Task: estimate the rVV10 result for NbS$_2$Cl$_2$ (#12).
Answer: cell volume 439.4 Å³, number of formula units Z 4 and volume per atom 21.97 Å³

Task: estimate the r2SCAN meta-GGA result for BaCePt$_2$As$_2$ (#164).
Answer: unit cell volume (Z = 1) 143.1 Å³

Task: estimate the r2SCAN meta-GGA result for Ga$_3$AlAsBi$_3$ (#25).
Answer: conventional cell volume 236.4 Å³, number of formula units Z 1 and volume per atom 29.54 Å³

Task: estimate the MACE-MPA-0 (machine-learned potential) result for Ca$_2$SnO$_4$ (#62).
Answer: conventional cell volume 449.0 Å³ and number of atoms in the cell 28